formula  symmetry  theory  remark  net magnetic moment μ [Bohr magnetons per atom]  measured
MnAu2  I4/mmm  r2SCAN  -  1.4  saturation moment per atom 1.16 μB (tetragonal, in a saturating field, field-induced ferromagnetic state, extrapolated to infinite field and 0 K, magnetization)
Ti7W  Im-3m  r2SCAN  -  0.0  -
NaPb2SbS4  Cm  r2SCAN  -  0.0  -
Na2FeO3  Fddd  r2SCAN+U  -  0.0  -
BaVS3  Cmmm  PBE  -  0.0  -
CaEu4O5  I4/m  r2SCAN  -  2.8  -
Na2Co2O5  Ccc2  r2SCAN+U  -  0.0  -
KYBeSe3  Cmcm  r2SCAN+rVV10  -  0.0  -
CsBF4  I41/amd  r2SCAN0  -  0.0  -
SrGeN2  C2/c  r2SCAN  -  0.0  -
La4P3  I-43d  PBEsol  -  0.0  -
LiVN2  P4/nmm  r2SCAN  -  0.0  -
CePtIn2  Cmcm  r2SCAN  -  0.3  -
Cs3NaPb8O18  P2/m  r2SCAN+rVV10  -  0.0  -
NbPdSn  F-43m  PBEsol  the magnetic order is undecided  0.2  -
Be2B2O5  C2/c  r2SCAN  -  0.0  -
SrLaMgRuO6  R3  r2SCAN  -  0.0  -
AlNbCl8  Cmcm  r2SCAN+rVV10  -  0.0  -
Cs2RbSbBr6  Fm-3m  HSEsol  -  0.0  -
NaLi2NbSe4  I-42m  r2SCAN+rVV10  -  0.0  -
LiPdAs  P63/mmc  r2SCAN  -  0.0  -
KAs2F7  Fmm2  r2SCAN+rVV10  -  0.0  -
Sr2PtSiC6  P-6m2  PBEsol  -  0.0  -
Ag2TcCl6  R-3  r2SCAN+rVV10  -  0.0  -